MnBeGeSiAs4 in I-4, tetragonal | BLYP | density of electronic states g(E) within roughly 0.4 eV on either side of the Fermi level: 0.193 states/eV per atom | spin polarisation in the vicinity of the Fermi level: -12.59 % | largest local magnetic moment (spin contribution): 3.966 μ_B
La2PdAu3Ge4 in P-4m2, tetragonal, Al_Ge (site 2 of 3), 1 in 16 | hybrid DFT (HSE06) | density of electronic states g(E) within roughly 0.4 eV on either side of the Fermi level: 0.350 states/eV per atom
Ti2C in P-3m1, trigonal | hybrid DFT (HSE06) | density of electronic states g(E) within roughly 0.4 eV on either side of the Fermi level: 0.503 states/eV per atom | max. Γ phonon freq. (computed cell): 681.4 1/cm
Cu2Ni2TeO6 in C2/m, monoclinic | hybrid DFT (HSE06) | density of electronic states g(E) within roughly 0.4 eV on either side of the Fermi level: 0.099 states/eV per atom | spin polarisation in the vicinity of the Fermi level: 63.34 % | largest local magnetic moment (spin contribution): 1.703 μ_B
Cr4ZrSe8 in P-3m1, trigonal, +2.25% biaxial strain in the (0001) plane, other dimensions held | DFT (r2SCAN) | density of electronic states g(E) within roughly 0.4 eV on either side of the Fermi level: 0.297 states/eV per atom | spin polarisation in the vicinity of the Fermi level: 57.92 % | largest local magnetic moment (spin contribution): 2.849 μ_B
Rh2Al2Ge in C2/m, monoclinic | DFT-PBEsol | density of electronic states g(E) within roughly 0.4 eV on either side of the Fermi level: 0.428 states/eV per atom
NiPtPd8Bi2 in C2/m, monoclinic, at 1.5 GPa | hybrid DFT (HSE06) | density of electronic states g(E) within roughly 0.4 eV on either side of the Fermi level: 0.503 states/eV per atom
ZnCu2Al2Te6 in P1, triclinic | DFT (LDA) | density of electronic states g(E) within roughly 0.4 eV on either side of the Fermi level: 0.452 states/eV per atom